| Formula | Space group | Method | Electron effective mass [m₀] |
|---|---|---|---|
| Y4Cu4O4Se3S | I4mm | DFT (PBEsol) | 0.25 |
| HfKS$_{3}$ | No. 15 | r2SCAN+rVV10 | 1.20 |
| FP$_{3}$Sr$_{5}$ | No. 193 | r2SCAN+rVV10 | 0.81 |
| La$_{2}$N$_{2}$S | No. 15 | r2SCAN meta-GGA | 0.55 |